Computed values

Ca3Au2Sn2 (C2/m) by r2SCAN → ħω_p 3.36 eV, rms band velocity at the Fermi level 6.24 ×10⁵ m/s, λ × ρ0 28.1 ×10⁻¹⁶ Ω m², ħω_p,min 2.18 eV, max. plasma freq. 4.69 eV, electrical resistivity times electron mean free path (ρ·λ) for transport along the best axis 14.2 ×10⁻¹⁶ Ω m²
Ba2Pt4Zn3In (P-4m2) by r2SCAN → ħω_p 4.00 eV, rms band velocity at the Fermi level 5.79 ×10⁵ m/s, λ × ρ0 19.3 ×10⁻¹⁶ Ω m², ħω_p,min 2.90 eV, max. plasma freq. 4.45 eV, electrical resistivity times electron mean free path (ρ·λ) for transport along the best axis 15.7 ×10⁻¹⁶ Ω m²
Sr2Rh3CuZn4 (P-4m2, tetragonal) by r2SCAN → ħω_p 3.86 eV, rms band velocity at the Fermi level 5.75 ×10⁵ m/s, λ × ρ0 19.6 ×10⁻¹⁶ Ω m², ħω_p,min 3.50 eV, max. plasma freq. 4.03 eV, electrical resistivity times electron mean free path (ρ·λ) for transport along the best axis 18.7 ×10⁻¹⁶ Ω m²
double perovskite Eu2MgIrO6 by r2SCAN → ħω_p 0.79 eV, rms band velocity at the Fermi level 0.57 ×10⁵ m/s, λ × ρ0 51.2 ×10⁻¹⁶ Ω m², ħω_p,min 0.72 eV, max. plasma freq. 0.88 eV, electrical resistivity times electron mean free path (ρ·λ) for transport along the best axis 40.0 ×10⁻¹⁶ Ω m²
CaGa2Al6 (P4/mmm, tetragonal) by r2SCAN → ħω_p 6.64 eV, rms band velocity at the Fermi level 9.00 ×10⁵ m/s, λ × ρ0 10.9 ×10⁻¹⁶ Ω m², ħω_p,min 4.36 eV, max. plasma freq. 7.52 eV, electrical resistivity times electron mean free path (ρ·λ) for transport along the best axis 8.87 ×10⁻¹⁶ Ω m²
LaPd8Au4 (I4/mmm, tetragonal) by r2SCAN → ħω_p 3.51 eV, rms band velocity at the Fermi level 4.04 ×10⁵ m/s, λ × ρ0 18.2 ×10⁻¹⁶ Ω m², ħω_p,min 3.29 eV, max. plasma freq. 3.92 eV, electrical resistivity times electron mean free path (ρ·λ) for transport along the best axis 15.3 ×10⁻¹⁶ Ω m²
V2RuIr (P2_1/m, monoclinic) by r2SCAN → ħω_p 3.24 eV, rms band velocity at the Fermi level 3.03 ×10⁵ m/s, λ × ρ0 15.5 ×10⁻¹⁶ Ω m², ħω_p,min 2.67 eV, max. plasma freq. 3.88 eV, electrical resistivity times electron mean free path (ρ·λ) for transport along the best axis 11.6 ×10⁻¹⁶ Ω m²
BaRh5Sb2 (Immm, orthorhombic) by r2SCAN → ħω_p 3.50 eV, rms band velocity at the Fermi level 3.86 ×10⁵ m/s, λ × ρ0 16.9 ×10⁻¹⁶ Ω m², ħω_p,min 3.17 eV, max. plasma freq. 3.94 eV, electrical resistivity times electron mean free path (ρ·λ) for transport along the best axis 14.1 ×10⁻¹⁶ Ω m²